With HSE06 + spin-orbit coupling, we obtain for valence-band holes in BaTa2O6 (barium metatantalate) in #55 a Seebeck coefficient at 300 K (doping 1e+18 per cm³) of 649 μV/K, a Seebeck coefficient at 300 K (doping 1e+19 per cm³) of 452 μV/K, a Seebeck coefficient at 300 K (doping 1e+20 per cm³) of 265 μV/K and a Seebeck coefficient at 300 K (doping 1e+21 per cm³) of 108 μV/K.

With HSE06 + spin-orbit coupling, we obtain for valence-band holes in BaSr2Bi2 in #164 a Seebeck coefficient at 300 K (doping 1e+18 per cm³) of 441 μV/K, a Seebeck coefficient at 300 K (doping 1e+19 per cm³) of 252 μV/K and a Seebeck coefficient at 300 K (doping 1e+20 per cm³) of 102 μV/K.

Calculations on negative charge carriers (e⁻) in Mg2TiTa2N6 in #12 with HSE06 + spin-orbit coupling yield a Seebeck coefficient at 300 K (doping 1e+18 per cm³) of -441 μV/K, a Seebeck coefficient at 300 K (doping 1e+19 per cm³) of -250 μV/K, a Seebeck coefficient at 300 K (doping 1e+20 per cm³) of -117 μV/K and a Seebeck coefficient at 300 K (doping 1e+21 per cm³) of -47 μV/K.

With r²SCAN + spin-orbit coupling, we obtain for negative charge carriers (e⁻) in K3ScSi2O7 in #194 a Seebeck coefficient at 300 K (doping 1e+18 per cm³) of -433 μV/K, a Seebeck coefficient at 300 K (doping 1e+19 per cm³) of -239 μV/K, a Seebeck coefficient at 300 K (doping 1e+20 per cm³) of -88 μV/K and a Seebeck coefficient at 300 K (doping 1e+21 per cm³) of -21 μV/K.

Calculations on negative charge carriers (e⁻) in Al3AsTe3 in #8 with HSE06 + spin-orbit coupling yield a Seebeck coefficient at 300 K (doping 1e+18 per cm³) of -467 μV/K, a Seebeck coefficient at 300 K (doping 1e+19 per cm³) of -273 μV/K, a Seebeck coefficient at 300 K (doping 1e+20 per cm³) of -112 μV/K and a Seebeck coefficient at 300 K (doping 1e+21 per cm³) of -36 μV/K.

With r²SCAN + spin-orbit coupling, we obtain for electrons in Zn2GeSiN4 in I-4 a Seebeck coefficient at 300 K (doping 1e+18 per cm³) of -324 μV/K, a Seebeck coefficient at 300 K (doping 1e+19 per cm³) of -144 μV/K and a Seebeck coefficient at 300 K (doping 1e+20 per cm³) of -39 μV/K.

With r²SCAN + spin-orbit coupling, we obtain for valence-band holes in ordered GeSe0.25S0.75 in #2 (remark: The undoped crystal's own electrons and holes change the coefficient by 10 μV/K or more up to 10¹⁸ per cm³ at 900 K, and the second set's often at heavier doping and lower temperature too. Those values hang on the gap, and on giving electrons and holes the same relaxation time. r2SCAN usually makes a gap too narrow. HSE06 gives these bands a gap of 1.60 eV) a Seebeck coefficient at 300 K (doping 1e+18 per cm³) of 520 μV/K, a Seebeck coefficient at 300 K (doping 1e+19 per cm³) of 323 μV/K, a Seebeck coefficient at 300 K (doping 1e+20 per cm³) of 146 μV/K and a Seebeck coefficient at 300 K (doping 1e+21 per cm³) of 63 μV/K.

Calculations on electrons in ReO2F3 in P21/c with r²SCAN + spin-orbit coupling (remark: The electrons are so heavy that they may hop rather than move in bands, which the calculation assumes) yield a Seebeck coefficient at 300 K (doping 1e+18 per cm³) of -803 μV/K, a Seebeck coefficient at 300 K (doping 1e+19 per cm³) of -605 μV/K, a Seebeck coefficient at 300 K (doping 1e+20 per cm³) of -406 μV/K and a Seebeck coefficient at 300 K (doping 1e+21 per cm³) of -207 μV/K.

With HSE06 + spin-orbit coupling, we obtain for holes in SiO2 in P21/c a Seebeck coefficient at 300 K (doping 1e+18 per cm³) of 645 μV/K, a Seebeck coefficient at 300 K (doping 1e+19 per cm³) of 447 μV/K, a Seebeck coefficient at 300 K (doping 1e+20 per cm³) of 256 μV/K and a Seebeck coefficient at 300 K (doping 1e+21 per cm³) of 112 μV/K.

Calculations on negative charge carriers (e⁻) in AgAsSe2 in #166 with r²SCAN + spin-orbit coupling (remark: The undoped crystal's own electrons and holes change the coefficient by 10 μV/K or more up to 10¹⁹ per cm³ at 300 K, up to 10²⁰ at 600 K and up to 10²⁰ at 900 K, and the second set's often at heavier doping and lower temperature too. Those values hang on the gap, and on giving electrons and holes the same relaxation time. r2SCAN usually makes a gap too narrow. HSE06 gives these bands a gap of 0.36 eV) yield a Seebeck coefficient at 300 K (doping 1e+18 per cm³) of -82 μV/K, a Seebeck coefficient at 300 K (doping 1e+19 per cm³) of -236 μV/K, a Seebeck coefficient at 300 K (doping 1e+20 per cm³) of -131 μV/K and a Seebeck coefficient at 300 K (doping 1e+21 per cm³) of -39 μV/K.

With HSE06 + spin-orbit coupling, we obtain for holes in half-Heusler ScPtSb in F-43m a Seebeck coefficient at 300 K (doping 1e+18 per cm³) of 407 μV/K, a Seebeck coefficient at 300 K (doping 1e+19 per cm³) of 217 μV/K and a Seebeck coefficient at 300 K (doping 1e+20 per cm³) of 75 μV/K.

Calculations on holes in CaZn(SO4)2 in C2/m with HSE06 + spin-orbit coupling yield a Seebeck coefficient at 300 K (doping 1e+18 per cm³) of 648 μV/K, a Seebeck coefficient at 300 K (doping 1e+19 per cm³) of 450 μV/K, a Seebeck coefficient at 300 K (doping 1e+20 per cm³) of 258 μV/K and a Seebeck coefficient at 300 K (doping 1e+21 per cm³) of 120 μV/K.

With HSE06 + spin-orbit coupling, we obtain for valence-band holes in Al5O3N3 in #25 a Seebeck coefficient at 300 K (doping 1e+18 per cm³) of 728 μV/K, a Seebeck coefficient at 300 K (doping 1e+19 per cm³) of 529 μV/K, a Seebeck coefficient at 300 K (doping 1e+20 per cm³) of 329 μV/K and a Seebeck coefficient at 300 K (doping 1e+21 per cm³) of 119 μV/K.

Calculations on negative charge carriers (e⁻) in Ba2V2O7 (barium pyrovanadate) in #2 with r²SCAN + spin-orbit coupling (remark: The electrons are so heavy that they may hop rather than move in bands, which the calculation assumes) yield a Seebeck coefficient at 300 K (doping 1e+18 per cm³) of -733 μV/K, a Seebeck coefficient at 300 K (doping 1e+19 per cm³) of -535 μV/K, a Seebeck coefficient at 300 K (doping 1e+20 per cm³) of -336 μV/K and a Seebeck coefficient at 300 K (doping 1e+21 per cm³) of -126 μV/K.

With HSE06 + spin-orbit coupling, we obtain for negative charge carriers (e⁻) in Ba2ZnBiP in #11 a Seebeck coefficient at 300 K (doping 1e+18 per cm³) of -570 μV/K, a Seebeck coefficient at 300 K (doping 1e+19 per cm³) of -374 μV/K, a Seebeck coefficient at 300 K (doping 1e+20 per cm³) of -189 μV/K and a Seebeck coefficient at 300 K (doping 1e+21 per cm³) of -50 μV/K.

With r²SCAN + spin-orbit coupling, we obtain for negative charge carriers (e⁻) in AgIr(SO4)2 in #12 a Seebeck coefficient at 300 K (doping 1e+18 per cm³) of -737 μV/K, a Seebeck coefficient at 300 K (doping 1e+19 per cm³) of -538 μV/K, a Seebeck coefficient at 300 K (doping 1e+20 per cm³) of -340 μV/K and a Seebeck coefficient at 300 K (doping 1e+21 per cm³) of -143 μV/K.